DFT results

Task: estimate the r²SCAN+rVV10 result for P63mc BeO(11-20) on P4/nmm AgLaOS(001).
Answer: closest atomic contact across the interface 2.37 angstrom

Q: What does r²SCAN+rVV10 give for a KTaO₃(100)/InP(100) junction, lattice match 2?
A: The closest atomic contact across the interface is 2.06 angstrom and the interface dipole is -1.78 eV.

Task: estimate the r²SCAN+rVV10 result for a LaCd(111)/Li₂CN₂(101) junction.
Answer: closest atomic contact across the interface 2.67 angstrom and interface dipole 0.80 eV

Q: What does r²SCAN+rVV10 give for a PaN(111)/InSe(0001) [P6̄m2] junction?
A: The closest atomic contact across the interface is 2.80 angstrom and the interface dipole is -1.93 eV.

Task: estimate the r²SCAN+rVV10 result for a TiSi₂(010) [Fddd]/TeO₃(0001) junction.
Answer: closest atomic contact across the interface 1.61 angstrom and interface dipole -3.20 eV

Task: estimate the r²SCAN+rVV10 result for P6/mmm NbAu2(10-10) on Fm-3m CaO(100), fit 2.
Answer: closest atomic contact across the interface 2.14 angstrom and interface dipole 2.99 eV

Task: estimate the r²SCAN+rVV10 result for I4/mmm In(101) on P3121 GeO2(10-10).
Answer: closest atomic contact across the interface 2.20 angstrom and interface dipole -2.14 eV

Task: estimate the r²SCAN+rVV10 result for a CoGa(110)/trigonal GeO₂(101̄1) junction.
Answer: closest atomic contact across the interface 1.98 angstrom

Task: estimate the r²SCAN+rVV10 result for a NiAl(110)/K₂PtCl₆(110) junction.
Answer: closest atomic contact across the interface 2.34 angstrom and interface dipole -0.885 eV

Q: What does r²SCAN+rVV10 give for a Pt₃Te₄(0001)/YVO₄(100) junction?
A: The closest atomic contact across the interface is 3.07 angstrom and the interface dipole is -0.01 eV.

Q: What does r²SCAN+rVV10 give for Pm-3m ErMg(100) on Cmce BaSiN2(010)?
A: The closest atomic contact across the interface is 2.48 angstrom and the interface dipole is 3.47 eV.

Q: What does r²SCAN+rVV10 give for a Sn(100)/ZnSe(110) junction?
A: The closest atomic contact across the interface is 2.77 angstrom and the interface dipole is -0.70 eV.

Task: estimate the r²SCAN+rVV10 result for a SiO₂(100) [P4₁2₁2]/Sr₂ZnN₂(110) junction.
Answer: closest atomic contact across the interface 1.68 angstrom

Task: estimate the r²SCAN+rVV10 result for a CoPt(101)/Mg₃Sb₂(0001) junction.
Answer: closest atomic contact across the interface 2.60 angstrom and interface dipole 2.51 eV

Q: What does r²SCAN+rVV10 give for an YZn(100)/CaO(100) junction, lattice match 2?
A: The closest atomic contact across the interface is 2.12 angstrom and the interface dipole is 2.40 eV.

Q: What does r²SCAN+rVV10 give for a Ca(111)/Tm₂O₂S(0001) junction?
A: The closest atomic contact across the interface is 2.30 angstrom and the interface dipole is 1.05 eV.